YAu2Sn2 [P4/nmm]
functional: HSE06
conventional cell volume: 234.5 Å³
number of atoms in the cell: 10
volume per atom: 23.45 Å³

Mg5Se4Te [R3m]
functional: PBEsol
volume of the conventional unit cell (hexagonal axes): 824.7 Å³
number of formula units Z: 3
volume per atom: 27.49 Å³

SrSn2SbAs [C2/m]
functional: r2SCAN
unit cell volume: 609.7 Å³
number of formula units Z: 4

Sr2BiInO6 [P21/c]
functional: r2SCAN
unit cell volume: 284.2 Å³
number of atoms in the cell: 20

Lu6Al2O [Fm-3m]
functional: PBEsol
volume of the unit cell: 772.9 Å³
number of atoms in the cell: 36
volume per atom: 21.47 Å³

MgAg2Ga5 [Pbam]
functional: r2SCAN
volume of the conventional unit cell (16 atoms): 284.6 Å³
volume per atom: 17.79 Å³

Ti36Al20N21 [P3m1]
functional: r2SCAN
volume of the unit cell (77 atoms): 986.4 Å³

BaInAlTe4 [P4/nbm]
functional: r2SCAN+rVV10
cell volume: 519.1 Å³
number of formula units Z: 2

SrMoIr [P4/nmm]
functional: PET-OMAD-S (machine-learned potential)
unit cell volume: 140.5 Å³
number of formula units Z: 2

ordered Ta0.25Nb0.75Ru [Cmmm]
functional: PET-MAD-S 1.6 (machine-learned potential)
unit-cell volume: 253.6 Å³
number of atoms in the cell: 16

MoPbO2 [P3m1]
functional: LDA
conventional cell volume (Z = 1): 54.89 Å³

C6H4ClNO2 [P1]
functional: HSE06+D3(BJ)
cell volume V (Z = 1): 157.0 Å³

CuHg2GaTeS3 [P1]
functional: GAM
cell volume V: 210.7 Å³
number of formula units Z: 1

BaAgGa [P4/nmm]
functional: HSE06
unit cell volume: 178.5 Å³
number of atoms in the cell: 6
volume per atom: 29.75 Å³

AlB2N2As [Imm2]
functional: PBEsol
cell volume V (12 atoms): 118.6 Å³
volume per atom: 9.880 Å³

Nb4Co3PtSi8 [I-42m]
functional: r2SCAN
unit cell volume: 449.7 Å³
number of formula units Z: 2

BaRu2O5F2 [C2]
functional: HSE06
unit cell volume: 277.0 Å³
number of atoms in the cell: 20
volume per atom: 13.85 Å³

CaYCuZn [F-43m]
functional: SG4
unit cell volume (Z = 4): 344.6 Å³

NaMgAs [P4/nmm]
functional: PET-OMat-S (machine-learned potential)
unit cell volume (Z = 2): 140.5 Å³

rock-salt calcium sulfide
functional: PBE+D3(BJ)
unit cell volume: 180.8 Å³
number of atoms in the cell: 8

Sr4ZnO5 [Pca21]
functional: r2SCAN
unit-cell volume: 1293 Å³
number of formula units Z: 8
volume per atom: 16.16 Å³

Fe3Co4Al [Im-3m]
functional: r2SCAN
unit-cell volume (Z = 2): 182.9 Å³

Ba2SrAl2As4 [C2/m]
functional: r2SCAN
cell volume V (Z = 2): 511.4 Å³

ScAlNb2O8 [C222]
functional: MACE-MPA-0 (machine-learned potential)
conventional cell volume (Z = 2): 308.7 Å³
volume per atom: 12.86 Å³

zinc silicon nitride [R-3m]
functional: PBEsol
volume of the conventional unit cell (hexagonal axes, Z = 3): 102.4 Å³

CaHI [P4/nmm]
functional: r2SCAN+rVV10
unit-cell volume: 140.5 Å³
number of atoms in the cell: 6
volume per atom: 23.42 Å³

A15 Cr3Ru
functional: HSE06
unit cell volume: 95.14 Å³
number of formula units Z: 2

AgAl3 [P63/mmc]
functional: PBEsol
cell volume V (8 atoms): 142.6 Å³

TiAlMo5 [Fmm2]
functional: HSE06
unit cell volume (28 atoms): 431.0 Å³

ScAs [F-43m]
functional: PBEsol
cell volume V (8 atoms): 220.4 Å³
volume per atom: 27.55 Å³

CaPtP [I41md]
functional: MACE-MPA-0 (machine-learned potential)
unit cell volume (12 atoms): 238.3 Å³

RhIr2 [P4/mmm]
functional: r2SCAN
unit-cell volume (6 atoms): 84.24 Å³